DFT results

Calculations on Cu3MnO4 (C2/m) with r2SCAN+U yield a unit-cell volume (Z = 2) of 178.9 Å³.

Calculations on IrAl3 (Pm-3m, no. 221) with r2SCAN+rVV10 yield a volume of the unit cell of 56.57 Å³ and a number of formula units Z of 1.

With PBEsol, we obtain for Li2HfIn3 (P4/mmm, no. 123) a cell volume V (Z = 1) of 114.2 Å³.

With PBEsol, we obtain for fluorite-type CoSi2 a unit cell volume of 150.0 Å³ and a number of atoms in the cell of 12.